PBEsol gives Tl4MnSnF12 (space group R-3m) a formation enthalpy of -2.19 eV per atom. PBEsol predicts that SrCa₅P₃At₃ (space group Cm, monoclinic) has a formation enthalpy of -1.41 eV per atom. PET-OMat-S (machine-learned potential) gives MgTiPdIn (space group P4mm) a formation enthalpy of -0.39 eV per atom. PBEsol gives intermetallic Cu₂Al₃ (space group I4/mmm, tetragonal) a formation enthalpy of -0.13 eV per atom. HSE06 gives Li₁₆MnFe₈B₇O₃₂ (space group C2, monoclinic) a formation enthalpy of -2.13 eV per atom. r2SCAN+D3(BJ) predicts that the vanadium titanium rhenium sulfide V₂TiReS₈ (space group Pmm2, orthorhombic) has a formation enthalpy of -1.11 eV per atom. LDA gives intermetallic NbNi₂ (space group P6/mmm, hexagonal) a formation enthalpy of -0.17 eV per atom. r2SCAN gives the lanthanum magnesium platinum silicide La₂MgPt₄Si₃ (space group P4̄m2, tetragonal) a formation enthalpy of -1.14 eV per atom.